r2SCAN run on Sc3Zr2Al3 in Immm finished: E above hull = 62 meV per atom, cohesive energy = 4.65 eV atom⁻¹, DOS(EF) = 0.77 per eV per atom, unenhanced Sommerfeld coefficient γ = 14.48 mJ/(mol K²), ρ_calc = 4.05 g/cc
PBEsol+DMFT run on NbTa4 in I4/mmm, constrained to the NbW4 lattice finished: coefficient of the T-linear term in the electronic heat capacity = 14.275 mJ/(mol K²)
PET-MAD, harmonic, at constant volume, on a structure that the potential relaxed and DFT didn't run on Hf2SiN4 in Pnma finished: constant-volume heat capacity CV at 298 K (MLIP, harmonic approximation) = 119.7 J/(mol K)
PBEsol+DMFT run on LaPdPtGe2 in I-4m2 finished: coefficient of the T-linear term in the electronic heat capacity = 6.610 mJ/(mol K²)
PBEsol+DMFT run on HfNbCGe in P-3m1 finished: coefficient of the T-linear term in the electronic heat capacity = 3.456 mJ/(mol K²)
PBEsol+DMFT run on NbRh2Zn in I4/mmm, (1 0 0) facet, thickness t = 4.0 Å finished: coefficient of the T-linear term in the electronic heat capacity = 12.540 mJ/(mol K²)
a learned potential, harmonic, on a structure that the potential relaxed and DFT didn't run on Zr3Ti2TaO in Fd-3m, element: Ta finished: first phononic band gap edge ratio from a machine-learned interatomic potential (upper/lower, 1 when there is no gap) = 1.09, zero-point energy from a machine-learned potential = 34.6 meV per atom, harmonic lattice entropy at 298 K from ML force field phonons = 228.2 J/(mol K), average vibrational frequency of Ta from a machine-learning potential = 77 cm-1, one-dimensional root-mean-square displacement of tantalum at 298 K (MLIP) = 0.155 Å
r2SCAN run on Mg2Pd8Si in Immm finished: E above hull = 48 meV per atom, cohesive energy = 4.22 eV atom⁻¹, DOS(EF) = 0.29 per eV per atom, unenhanced Sommerfeld coefficient γ = 7.6 mJ/(mol K²), ρ_calc = 9.15 g/cc
r2SCAN run on YPd9Bi2 in P4/mmm finished: E above hull = 11 meV per atom, cohesive energy = 4.24 eV atom⁻¹, DOS(EF) = 0.38 per eV per atom, unenhanced Sommerfeld coefficient γ = 10.7 mJ/(mol K²), ρ_calc = 11.79 g/cc, formation energy E_f calculated with spin–orbit coupling (SOC) = -0.408 eV atom⁻¹
r2SCAN run on LaPd2Al4 in Pnma finished: E above hull = 2 meV per atom, cohesive energy = 4.59 eV atom⁻¹, DOS(EF) = 0.36 per eV per atom, unenhanced Sommerfeld coefficient γ = 6.02 mJ/(mol K²), ρ_calc = 5.80 g/cc
r2SCAN run on La4CoSn in C2/m finished: E above hull = 41 meV per atom, cohesive energy = 4.32 eV atom⁻¹, DOS(EF) = 0.71 per eV per atom, unenhanced Sommerfeld coefficient γ = 9.96 mJ/(mol K²), ρ_calc = 6.76 g/cc, formation energy E_f calculated with spin–orbit coupling (SOC) = -0.373 eV atom⁻¹
r2SCAN run on AgAu3Al in P21/c finished: E above hull = 52 meV per atom, cohesive energy = 3.52 eV atom⁻¹, DOS(EF) = 0.28 per eV per atom, unenhanced Sommerfeld coefficient γ = 3.30 mJ/(mol K²), ρ_calc = 13.53 g/cc, formation energy E_f calculated with spin–orbit coupling (SOC) = -0.181 eV atom⁻¹
PBEsol+DMFT run on Pt2NiZn in I4/mmm, (1 0 0) facet, thickness t = 9.7 Å finished: coefficient of the T-linear term in the electronic heat capacity = 30.212 mJ/(mol K²)
r2SCAN run on SrCaFe2As2F2 in P4mm finished: S_vib(50 K) = 19.2 J/(mol K), S_vib(100 K) = 72.0 J/(mol K), S_vib(200 K) = 171.2 J/(mol K), S_vib(298 K) = 241.6 J/(mol K), S_vib(600 K) = 375.2 J/(mol K), S_vib(1000 K) = 476.0 J/(mol K)
PBEsol+DMFT run on L10 CoPt in P4/mmm, +2% strain applied along the [001] axis finished: coefficient of the T-linear term in the electronic heat capacity = 47.04 mJ/(mol K²)
r²SCAN+rVV10 run on Ag3SiTe4 in Pmn21 finished: E above hull = 30 meV per atom, cohesive energy = 3.09 eV atom⁻¹, DOS(EF) = 0.49 per eV per atom, unenhanced Sommerfeld coefficient γ = 9.28 mJ/(mol K²), ρ_calc = 6.01 g/cc, formation energy E_f calculated with spin–orbit coupling (SOC) = -0.048 eV atom⁻¹
PBEsol+DMFT run on Hf6PdSn in P3 finished: coefficient of the T-linear term in the electronic heat capacity = 15.992 mJ/(mol K²)
r2SCAN run on amorphous B40Mo34W16Si10 (remark: a learned potential made the glass) finished: Fermi-level density of states = 0.42 per eV per atom, bare Sommerfeld coefficient = 1.19 ×10⁻⁴ k_B/K per atom
r2SCAN run on MgHgZn2S4 in I-42m finished: S_vib(50 K) = 37.6 J/(mol K), S_vib(100 K) = 91.2 J/(mol K), S_vib(200 K) = 185.6 J/(mol K), S_vib(298 K) = 254.4 J/(mol K), S_vib(600 K) = 386.4 J/(mol K), S_vib(1000 K) = 486.4 J/(mol K)
r2SCAN run on GaAl14Si in Amm2 finished: E above hull = 66 meV per atom, cohesive energy = 3.55 eV atom⁻¹, DOS(EF) = 0.36 per eV per atom, unenhanced Sommerfeld coefficient γ = 13.8 mJ/(mol K²), ρ_calc = 3.11 g/cc
r2SCAN run on CuAu2 in I4/mmm finished: E above hull = 0.0 meV per atom, cohesive energy = 3.63 eV atom⁻¹, DOS(EF) = 0.28 per eV per atom, unenhanced Sommerfeld coefficient γ = 1.95 mJ/(mol K²), ρ_calc = 16.27 g/cc, formation energy E_f calculated with spin–orbit coupling (SOC) = -0.054 eV atom⁻¹
r2SCAN run on EuRh6Si4 in P-6m2 finished: E above hull = 0.0 meV per atom, cohesive energy = 5.83 eV atom⁻¹, DOS(EF) = 0.64 per eV per atom, unenhanced Sommerfeld coefficient γ = 16.6 mJ/(mol K²), ρ_calc = 9.14 g/cc
PBEsol+DMFT at 600 K with a fixed double counting run on MgCr2C in P63/mmc, double counting: fixed, bands: pbesol, kelvin: 600 finished: percentage of magnetic-ion-derived states at the poorer edge of the DMFT gap Eg, reported as 0 if Eg is zero or set by a wide band = 0.00 %, electronic heat capacity coefficient by DMFT = 32.8 mJ/(mol K²)
PBEsol+DMFT run on V4Cu2CN in P-3m1 finished: coefficient of the T-linear term in the electronic heat capacity = 19.464 mJ/(mol K²)